DFT results

1. Al6 Ga2 Mn1 (No. 189): HSE06 formation energy per atom 0.10 eV per atom
2. Cu1 Ir1 Rh1 (No. 129): r2SCAN formation energy per atom 0.00 eV per atom
3. Nb1 O4 Tm1 (No. 15): r2SCAN formation energy per atom -3.50 eV per atom
4. La3MgNi2 (P4/mmm): r2SCAN formation energy per atom -0.15 eV per atom
5. InSb2Se3 (P-3m1): r2SCAN+rVV10 formation energy per atom -0.38 eV per atom
6. Ba2 Ge1 Si1 Zn2 (No. 187): HSE06 (remark: doubtful: it includes the strain energy of another functional's geometry) formation energy per atom -0.48 eV per atom
7. Zn3PtGa4 (P4/mmm): r2SCAN formation energy per atom -0.03 eV per atom
8. As1 Pd1 Rb1 (No. 12): r2SCAN+rVV10 formation energy per atom -0.49 eV per atom
9. B2 Ti3 (No. 127): PBEsol formation energy per atom -0.63 eV per atom
10. Mg1 P4 Si2 Zn1 (No. 82): r2SCAN formation energy per atom -0.45 eV per atom
11. Cu1 Si2 Ti2 Zn1 (No. 31): r2SCAN formation energy per atom -0.50 eV per atom
12. Er1 In1 O3 (No. 185): HSE06 formation energy per atom -2.70 eV per atom
13. Sb9 V6 Zr2 (No. 129): r2SCAN formation energy per atom -0.35 eV per atom
14. Br6 Na2 Zr1 (No. 225): r2SCAN+D3(BJ) formation energy per atom -1.77 eV per atom
15. SrZn2GaSi (I4mm): HSE06 (remark: doubtful: it includes the strain energy of another functional's geometry) formation energy per atom -0.36 eV per atom
16. BaMgAg2Al (I-4m2): r2SCAN formation energy per atom -0.21 eV per atom
17. Hf1 Mg1 O3 (No. 148): r2SCAN formation energy per atom -3.41 eV per atom
18. α-GaTe: r2SCANh formation energy per atom -0.48 eV per atom; vs expt.: formation enthalpy -78 kJ/mol (298 K, calorimetry)
19. Hg3 S4 Se2 Zn3 (No. 156): PBEsol formation energy per atom -0.43 eV per atom
20. Cr2 Ta1 (No. 227): r2SCAN formation energy per atom 0.06 eV per atom; vs expt.: formation enthalpy -27 kJ/mol (cubic, 298 K)
21. Ag2 Ca3 Ga4 (No. 12): r2SCAN formation energy per atom -0.49 eV per atom
22. BaCeAgSeS2 (Cmcm): r2SCAN+rVV10 formation energy per atom -1.86 eV per atom
23. ScNb0.1Ta0.9O4 (P2/c), random alloy: r2SCAN formation energy per atom -3.47 eV per atom
24. C4 O1 Zr5 (No. 166): r2SCAN formation energy per atom -1.39 eV per atom
25. Ga3 Hf2 Ni1 (No. 8): r2SCAN formation energy per atom -0.57 eV per atom
26. Cl1 F3 Na2 Pd1 (No. 38): r2SCAN formation energy per atom -2.08 eV per atom
27. PdNi2Ge4 (R-3m): vdW-DF2 (remark: doubtful: it includes the strain energy of another functional's geometry) formation energy per atom 0.09 eV per atom
28. Sc2In3YP6 (P3m1): LDA formation energy per atom -0.75 eV per atom
29. Au1 Hf3 N1 (No. 63): r2SCAN formation energy per atom -1.14 eV per atom
30. As1 Mg2 Na2 P1 (No. 99): PBEsol formation energy per atom -0.62 eV per atom
31. La3Ni2Ge2 (Immm): r2SCAN formation energy per atom -0.69 eV per atom
32. Ba1 Cr2 S5 Sn1 (No. 2): r2SCAN formation energy per atom -1.24 eV per atom